Formula, Symmetry, Case, Method, Remark, Result
scheelite-type BaMoO4, "I41/a, #88", -, DFT (r2SCAN), -, compliances at 0 K (S11 + S12) 9.55 1/TPa; compliances at 0 K (S13) -4.95 1/TPa; compliances at 0 K (S33) 16.9 1/TPa
ordered Zr0.75Ti0.25O2, "P-43m, #215", -, DFT (r2SCAN), -, formation energy -3.62 eV/atom
Rb2PuSi3O9, P63/m, -, r²SCAN+U, -, nearest neighbours (Si–O) 1.60 Å; nearest neighbours (Pu–O) 2.23 Å; nearest neighbours (Rb–O) 2.95 Å
Bi2ZnSe4, C2/m, -, r²SCAN+rVV10, -, mean Bader charge (Bi) 1.14 e; mean Bader charge (Zn) 0.86 e; mean Bader charge (Se) -0.79 e
In2Al3P4Sb, R3m, -, DFT (r2SCAN), -, volume 24.2 Å³/atom
MnAl6, "Cmcm, #63", -, DFT (r2SCAN), -, net magnetic moment 0.00 μB/atom
BiMoO4, "Pna21, #33", (011) face, DFT (r2SCAN), -, surface energy 0.58 J/m2
HfNb2Ru3, P4/mmm, -, optB88-vdW, -, density of states within about 0.2 eV of the Fermi level 1.206 states/eV per atom
Gd3BiSn4O14, R-3m, -, DFT (r2SCAN), -, electron density of states mass 0.41 m_e; effective density of conduction states at 300 K 6.5e+18 per cm³; distance to the next conduction band of its spin 0.64 eV; distance to the conduction bottom of the other spin 0.03 eV; hole mass 2.5 m_e; hole density of states mass 4.3 m_e
Mg2Pd3Cu, P-3m1, -, DFT (r2SCAN), elastically unstable, elastic constant (C11) 195 GPa; elastic constant (C12) 105 GPa; elastic constant (C13) 73.0 GPa; elastic constant (C33) 227 GPa; elastic constant (C44) 23.3 GPa; elastic constant (C14) -36.4 GPa
MgHgSi2P4, "I-4, #82", "substitutional Tb on the Hg site, in the growth that favours it most", r²SCAN with HSE06 band edges, -, formation energy with Fermi level in mid gap 1.54 eV
BaHOCl, "P63mc, #186", on the lattice of BaHOBr, DFT (PBEsol), -, lowest optical phonon at the zone centre (negative if imaginary) 21.41 cm⁻¹; mean electronic relative permittivity 2.762; long-wavelength refractive index (mean over directions) 1.662; birefringence (extraordinary less ordinary index) -0.034
RbAg3Te2, C2/m, -, r²SCAN+rVV10, -, hole mass (along b) 0.19 m_e; hole mass (along c) 2.9 m_e; hole mass (normal to the bc plane) 3.6 m_e
MgCoH3, "Pm-3m, #221", -, DFT (r2SCAN), -, volume 7.2 Å³/atom
Sc5O7, "C2/m, #12", -, DFT (r2SCAN), -, width of hyperbolic range 0.26 eV; mean interband ε2 from 800 to 2500 nm 4.3
ZrPo, "P63/mmc, #194", +1.5% uniaxial strain along [1-100], r²SCAN+SOC, -, density of states within about 0.2 eV of the Fermi level 0.336 states/eV per atom
C5N4, "R3c, #161", +3% biaxial strain in the (11-20) plane, r²SCAN+rVV10, doubtful, hole mass (harmonic mean over directions) 2.838 m_e
Y3O2F5, "Pnma, #62", -, DFT (r2SCAN), -, electron density of states mass 0.76 m_e; effective density of conduction states at 300 K 1.7e+19 per cm³; distance to the next conduction band 0.05 eV; hole mass 2.7 m_e; hole density of states mass 6.6 m_e; effective density of valence states at 300 K 4.3e+20 per cm³
Zn2AlO2N, "Cmc21, #36", at 300 K, DFT (r2SCAN), -, median free path (heat carriers) 240 nm; median speed (heat carriers) 3.3 km/s; median lifetime (heat carriers) 56 ps
ordered Mg0.75Zn0.25Te, "Cm, #8", -, HSEsol, -, hole mass (harmonic mean over directions) 0.390 m_e
CaFeGaO4, "Cmcm, #63", at 300 K, r²SCAN+U, -, lattice thermal conductivity within one 100 nm grain (a) 9.1 W/(m K); lattice thermal conductivity within one 100 nm grain (b) 7.0 W/(m K); lattice thermal conductivity within one 100 nm grain (c) 20 W/(m K)
Fr2Na3Cl5, "Immm, #71", -, r²SCAN+rVV10, -, energy above hull 63 meV/atom; density 3.66 g/cm³; formation energy with spin-orbit coupling -2.132 eV/atom
LaEuPd4P4, "P4/mmm, #123", -, DFT (r2SCAN), -, mean Bader charge (La) 1.61 e; mean Bader charge (Eu) 1.43 e; mean Bader charge (Pd) -0.24 e; mean Bader charge (P) -0.52 e
SrPbCdF6, "P-3m1, #164", -, r²SCAN+rVV10, -, formation energy -3.12 eV/atom
RbLi2VS4, "Ama2, #40", -, r²SCAN+rVV10 shifted to the HSE06 gap, -, refractive index at long wavelengths 2.15; electronic permittivity 4.64; refractive index at 589 nm 2.34; birefringence at long wavelengths 0.042; birefringence at 589 nm 0.085; onset of direct absorption at 1 per μm 2.70 eV
AlZr3N2, P63/mmc, -, DFT (r2SCAN), -, reflectance (450 nm) 53 %; reflectance (550 nm) 63 %; reflectance (633 nm) 64 %; reflectance (650 nm) 64 %
AcOBr, P4/nmm, "(100) surface, 6.4 Å film", hybrid DFT (HSE06), -, surface ionization energy 5.82 eV
Sr2Zn2Sb3, "C2/m, #12", "Sr 3d photoelectron line, reference: strontium, in space group 225", DFT (r2SCAN), -, binding energy from the valence band top 133.83 eV; binding energy shift -0.37 eV; initial state part of the shift -0.83 eV; screening part of the shift 0.46 eV
Y3RhSn3Ge2, "P-62m, #189", -, DFT (r2SCAN), -, unscreened plasma energy of free electrons 3.80 eV; least unscreened plasma energy over polarisations 3.21 eV; lowest plasmon 14.59 eV; plasmonic quality −ε1/ε2 at 633 nm 0.11; sunlight absorbed by an opaque piece 44 %; daylight through a 10 nm film 24 %
SrCu3, "P63/mmc, #194", -, DFT (r2SCAN), -, permittivity at 633 nm (ε1) -8.2; permittivity at 633 nm (ε2) 6.6
Ti3VC2P2, P3m1, -, DFT (r2SCAN), "metallic, and in good metals electrons carry most of the heat", electronic thermal conductivity by Wiedemann Franz at 300 K 17 W/(m K); bulk over shear modulus 1.47; longitudinal sound speed 9.03 km/s; transverse sound speed 5.40 km/s; mean sound speed 5.97 km/s; Debye temperature 773 K; minimum lattice thermal conductivity 2.1 W/(m K)
Ir3Rh3Pt2Al8, "Fmm2, #42", Fmm2 order with 43% unlike pairs, DFT (r2SCAN), -, density of states within about 0.4 eV of the Fermi level 0.259 states/eV per atom; energy relative to the Fmm2 order with 57% unlike pairs -1.986 meV/atom